Simulation summary

Task: estimate the LDA result for BaGe$_2$ (barium germanide) (space group P6/mmm) (remark: doubtful).
Answer: Fermi-surface average of v$_F$ 5.061 10⁵ m/s

Q: What does PBEsol give for rhombohedral Hg (remark: doubtful)?
A: The Fermi-surface average of v$_F$ is 13.60 10⁵ m/s.

Task: estimate the r2SCAN+SOC result for the W-Ti compound W$_3$Ti (space group Fm$\bar{3}$m) (same cell size and shape as W$_3$Mo).
Answer: Fermi-surface average of v$_F$ 5.534 10⁵ m/s

Task: estimate the HSE06 result for AuPTe (space group Cm) (-1.2% axial strain in the [010] direction) (remark: doubtful).
Answer: Fermi-surface average of v$_F$ 7.844 10⁵ m/s

Task: estimate the LDA result for the Mg-Pt-Sn compound Mg$_2$PtSn (space group P4/mmm).
Answer: Fermi-surface average of v$_F$ 7.628 10⁵ m/s

Q: What does PBEsol give for V2WRh (space group P4/mmm) (remark: doubtful)?
A: The Fermi-surface average of v$_F$ is 2.505 10⁵ m/s.

Task: estimate the WC+SOC result for the Ti-Nb-Al compound TiNbAl$_2$ (space group Fm$\bar{3}$m) (same cell size and shape as TiNbRu$_2$).
Answer: Fermi-surface average of v$_F$ 3.631 10⁵ m/s

Task: estimate the r²SCAN result for the Ca-Cu-Sn compound CaCu$_2$Sn (space group R$\bar{3}$m) (same cell size and shape as CaPd$_2$Sn) (remark: doubtful).
Answer: Fermi-surface average of v$_F$ 8.576 10⁵ m/s

Q: What does AM05 give for the Ta-Al compound TaAl (space group Cmcm) (remark: doubtful)?
A: The Fermi-surface average of v$_F$ is 4.877 10⁵ m/s.

Q: What does LDA give for B2 MnPd (space group Pm$\bar{3}$m) (remark: not the ground state; doubtful)?
A: The Fermi-surface average of v$_F$ is 4.297 10⁵ m/s.

Task: estimate the LDA result for the Ca-Zr-Ir compound CaZrIr$_2$ (space group P4/mmm) (-3% equibiaxial strain in (001)) (remark: doubtful).
Answer: Fermi-surface average of v$_F$ 6.813 10⁵ m/s

Task: estimate the HISS result for HfN (hafnium nitride) (space group P6$_3$/mmc) (remark: doubtful).
Answer: Fermi-surface average of v$_F$ 8.514 10⁵ m/s

Q: What does AM05 give for the Ca-Ag-In compound CaAg$_2$In (space group Fm$\bar{3}$m) (same cell size and shape as YAg$_2$In) (remark: doubtful)?
A: The Fermi-surface average of v$_F$ is 7.964 10⁵ m/s.

Q: What does r²SCAN give for L12 Ti$_3$Al (remark: doubtful)?
A: The Fermi-surface average of v$_F$ is 1.781 10⁵ m/s.

Q: What does PBEsol give for ZnSbAs (space group P3m1) (remark: doubtful)?
A: The Fermi-surface average of v$_F$ is 9.346 10⁵ m/s.

Q: What does HSE06 give for the Sn-Zn compound SnZn$_3$ (space group Pm$\bar{3}$m) (remark: doubtful)?
A: The Fermi-surface average of v$_F$ is 14.02 10⁵ m/s.